Computed values

YbAgGa2 [Pnma] by r2SCAN → elastic stiffness constant C11 120 GPa, elastic stiffness constant C12 54.5 GPa, elastic stiffness constant C13 47.0 GPa, elastic stiffness constant C22 128 GPa, elastic stiffness constant C23 50.8 GPa, elastic stiffness constant C33 129 GPa
Na2LiSc3Se6 [C2/m, monoclinic] by r2SCAN shifted to the HSE06 gap → refractive index n for 589 nm light polarised normal to (001) 2.54, refractive index n along [010] at λ = 589 nm 2.85, refractive index at 589 nm for light polarized along a 2.85
Na3Ag3Sb2 [R-3m, rhombohedral], uniaxial strain ε = -1% along [0001] by PBEsol → average volume per atom 25 Å³ per atom
Ru2Co5, slab model of the (0001) surface, film thickness ~14 Å, {111}-oriented with respect to the parent cubic axes, Ir in place of the outermost Ru by LDA → electron work function 5.8 eV
Y2PtAl3 [R-3m, rhombohedral] by r2SCAN → ΔE_f -0.9 eV per atom
η-Mn3N2 [I4/mmm], at 600 K by r2SCAN → median mean free path of heat-carrying phonons 9.0 nm, median group velocity of heat-carrying phonons 3.1 km s⁻¹, τ_median of heat-conducting phonons 3.7 ps
Sr2YAlTe5 [Cmc2_1, orthorhombic], Sr vacancy defect, position 4a, x/a = 0, y/b = 0.12, z/c = 0 by r2SCAN+rVV10 with HSE06 band edges (remark: further charges may be stable) → ZPL position for electron capture by a center of charge -1 1.14 eV, d_FC (electron capture, initial charge state -1) 0.36 eV, mean phonon energy E_ph for capture of an electron by the -1 charge state 16 meV, Huang–Rhys factor S (lower bound, electron capture, q = -1) 23.2, classical energy barrier to non-radiative electron capture by the defect in charge state -1 0.42 eV, luminescence band maximum for radiative capture of an electron by the defect with charge -1 0.78 eV
ScZnGa4 [Immm, orthorhombic] by r2SCAN → elastic stiffness constant C11 141 GPa, elastic stiffness constant C12 58.8 GPa, elastic stiffness constant C13 66.9 GPa, elastic stiffness constant C22 119 GPa, elastic stiffness constant C23 52.0 GPa, elastic stiffness constant C33 115 GPa
ordered Cd0.2Zn0.8Se0.6Te0.4 [R3m, rhombohedral] by PBEsol → ΔE_f -0.5 eV per atom
P63/mmc Zn(0001) on Fm-3m Na2S(111), fit 3 by r2SCAN+rVV10 (remark: this method failed a lab check: work of separation) → interfacial work of separation 0.454 J m⁻²
ordered Hg0.2Cd0.8Se0.8Te0.2 [Imm2, orthorhombic], at the lattice parameters of HgZn4Se4Te by HSE06 → theoretical band gap 1.3 eV
SnGeS2 [Pmn21] by r2SCAN+rVV10 → ΔE_f -0.4 eV per atom
Rb2TeCl4Br2 [I4/mmm, tetragonal] by HSE06 → average volume per atom 34 Å³ per atom
4H-Ag [P63/mmc], -1% uniaxial strain along [0001] by r2SCAN → near-Fermi-level density of states (DOS, window half-width ≈ 0.2 eV) 0.265 states/eV per atom, Fermi-surface average of v_F 14.34 10⁵ m/s
hexagonal magnesium boron nitride, (11-20) biaxial strain, ε_∥ = +1%, ε_⊥ = 0 by HSE06 → theoretical band gap 2.6 eV
TaW [P-1, triclinic] by LDA (remark: doubtful: it includes the strain energy of another functional's geometry) → ΔE_f -0.1 eV per atom
NaZrAsO5 [C2/c] by SevenNet-0 (machine-learned potential) → VRH shear modulus G 29.40 GPa, isotropic Young's modulus in the Voigt–Reuss–Hill (VRH) scheme 75.00 GPa, ν_VRH 0.275, longitudinal acoustic velocity (polycrystalline average) 4.951 km s⁻¹, polycrystalline transverse sound velocity 2.756 km s⁻¹, Debye temperature from elastic constants 375.3 K
Lu2TiO5 [Cmcm, orthorhombic], conduction-band electrons by r2SCAN + SOC (remark: The electrons are so heavy that they may hop rather than move in bands, which the calculation assumes) → 300 K Seebeck coefficient when doped to 1e+18 carriers per cubic centimeter -800 uV/K, 300 K Seebeck coefficient when doped to 1e+19 carriers per cubic centimeter -602 uV/K, 300 K Seebeck coefficient when doped to 1e+20 carriers per cubic centimeter -404 uV/K, 300 K Seebeck coefficient when doped to 1e+21 carriers per cubic centimeter -210 uV/K
Na2In3BrCl4 [C2/m, monoclinic] by BLYP (remark: doubtful) → hole effective mass (harmonic mean over directions) 1.582 m_e
Rb2CdNp3S8 [Cm, monoclinic] by r2SCAN+rVV10 → average Bader charge of Rb 0.85 e, average Bader charge of Cd 1.00 e, average Bader charge of Np 2.05 e, average Bader charge of S -1.11 e
ordered NaAlTe0.5S1.5 [C2, monoclinic] by r2SCAN+rVV10 → hole eff. mass (c direction) 1.5 m_e, hole effective mass along a* 2.5 m_e, hole effective mass along the b axis 3.2 m_e
SbAsTe3 [C2/m, monoclinic] by HSE06 + SOC → smallest principal value of intrinsic σ/τ at 300 K 0.0021 ×10¹⁸ per Ω m s, smallest principal value of intrinsic σ/τ at 600 K 0.17 ×10¹⁸ per Ω m s, smallest principal value of intrinsic σ/τ at 900 K 0.97 ×10¹⁸ per Ω m s
K3AsSe3 [P2_13, cubic], (221) face by r2SCAN+rVV10 → surface formation energy 0.4 J m⁻²
CsLaTe2 [P6_3/mmc, hexagonal], at the lattice parameters of CsEuTe2 by HSE06 → theoretical band gap 2.1 eV